We ran r²SCAN+rVV10 on PdNi$_5$ [No. 65] and found that its magnetic moment is 0.69 μB/atom.
When Ba$_2$Ca$_2$BiAsO [No. 107] is calculated with r²SCAN + SOC (remark: The undoped crystal's own electrons and holes change the coefficient by 10 μV/K or more up to 10¹⁹ per cm³ at 600 K and up to 10¹⁹ at 900 K, and the second set's often at heavier doping and lower temperature too. Those values hang on the gap, and on giving electrons and holes the same relaxation time. r2SCAN usually makes a gap too narrow. HSE06 gives these bands a gap of 0.39 eV), the undoped Seebeck coefficient (a, 900 K) is -2 μV/K, the undoped Seebeck coefficient (c, 300 K) is -300 μV/K, the undoped Seebeck coefficient (c, 600 K) is -259 μV/K and the undoped Seebeck coefficient (c, 900 K) is -212 μV/K.
When Li$_2$MnCl$_5$ [No. 8] is calculated with r²SCAN+U, the field gradient Vzz (Li) is -0.046 ×10²¹ V/m², the field gradient's asymmetry (Li) is 0.52, the quadrupole coupling size (Li) is 0.045 MHz, the highest NQR line (Li) is 0.023 MHz, the field gradient Vzz (Mn) is 0.58 ×10²¹ V/m² and the field gradient's asymmetry (Mn) is 0.98.
We ran DFT-HSE06 on NaGaH$_3$ [No. 14] and found that its calculated band gap is 4.34 eV.
When Cu$_3$Ga [No. 44] is calculated with DFT-r2SCAN, the interband ε2 (0.5 eV) is 58, the interband ε2 (0.75 eV) is 23, the interband ε2 (1 eV) is 14, the interband ε2 (1.25 eV) is 12, the interband ε2 (1.5 eV) is 16 and the interband ε2 (2 eV) is 9.6.
We ran PET-OMAD-S+D3(BJ) (machine-learned potential) on BeZn$_4$S$_5$ [No. 119] and found that its lowest optical phonon at the zone centre (negative if imaginary) is 71.29 cm⁻¹.
When Lu3YS6 [Fdd2] is calculated with DFT-r2SCAN, the formation energy is -2.34 eV/atom.
We ran HSE06 + SOC on Al0.875Ga0.125As/Al0.5Ga0.5As on GaAs(001) and found that its electron barrier from the first layer into the second is 0.211 eV, its hole barrier from the first layer into the second is -0.220 eV, its calculated first layer's gap is 1.965 eV and its calculated second layer's gap is 1.956 eV.